Computed values

CsVI₃ in P6₃/mmc, no. 194 / DFT (r2SCAN) / unit cell volume (Z = 2) 400.6 Å³ / volume per atom 40.06 Å³
CaCl2-type PtO₂ / DFT (r2SCAN) / conventional cell volume (6 atoms) 64.32 Å³
MgFe3O2(PO4)2 in P21/m / r²SCAN+U / unit cell volume (32 atoms) 353.9 Å³ / volume per atom 11.06 Å³
SrCaNI in R-3m / DFT (PBEsol) / unit cell volume (hexagonal axes) 575.3 Å³ / number of atoms in the cell 24 / volume per atom 23.97 Å³
CaPbTi2O6 in P4mm / DFT (PBE) / unit-cell volume (Z = 1) 134.1 Å³ / volume per atom 13.41 Å³
CdCu in P4/mmm, no. 123 / N12 / unit cell volume (2 atoms) 31.70 Å³
RbGaSbH in P3m1, no. 156 / r²SCAN+D3(BJ) / unit-cell volume (4 atoms) 102.8 Å³ / volume per atom 25.71 Å³
MoCu₃Be₈ in P3m1, no. 156 / DFT (r2SCAN) / unit cell volume (Z = 1) 112.2 Å³
Ag2GaAlSe2S2 in C2 / hybrid DFT (HSE06) / volume of the conventional unit cell 371.0 Å³ / number of formula units Z 2
Ge₂Se₃S in Fmm2, no. 42 / DFT (r2SCAN) / volume of the unit cell 546.2 Å³ / number of formula units Z 4
ZnCd4In2S8 in I-4m2 / DFT (PBEsol) / volume of the conventional unit cell 719.8 Å³ / number of atoms in the cell 30
NaCeS₂ in R3̄m, no. 166 / hybrid DFT (HSE06) / cell volume V (hexagonal axes, Z = 3) 299.0 Å³
GeSb2Te4 in C2/m / r²SCAN+rVV10 / unit cell volume (14 atoms) 435.9 Å³
HfS₃ in P2₁/m, no. 11 / r²SCAN+D3(BJ) / unit cell volume 161.9 Å³ / number of formula units Z 2
SrO₂ in I4/mmm, no. 139 / hybrid DFT (HSE06) / cell volume V 84.36 Å³ / number of formula units Z 2
Ba₂LaNbO₆ in P4/mmm, no. 123 / MACE-MPA-0 (machine-learned potential) / conventional cell volume (Z = 1) 171.5 Å³
SnGeSi₁₀ in Pm, no. 6 / MACE-MPA-0 (machine-learned potential) / volume of the unit cell 261.1 Å³ / number of formula units Z 1 / volume per atom 21.76 Å³
CaPb₂TeO₆ in C2/m, no. 12 / DFT (PBEsol) / unit cell volume (20 atoms) 283.2 Å³
CoAl in R-3m / PET-OMat-S (machine-learned potential) / unit cell volume (hexagonal axes) 74.17 Å³ / number of formula units Z 3 / volume per atom 12.36 Å³
UB₂ in P6/mmm, no. 191 / r²SCANh / unit-cell volume 33.30 Å³ / number of formula units Z 1
KMgBiH6 in P3m1 / DFT (PBEsol) / unit cell volume 132.3 Å³ / number of formula units Z 1 / volume per atom 14.70 Å³
MnP-type PdSi in Pnma, no. 62 / DFT (PBE) / cell volume V 120.8 Å³ / number of atoms in the cell 8
Sc20Mn3Ni4 in Amm2 / DFT (r2SCAN) / cell volume 1129 Å³ / number of atoms in the cell 54
ZrNi₃Au₂ in R3m, no. 160 / DFT (r2SCAN) / conventional cell volume (hexagonal axes, Z = 3) 257.9 Å³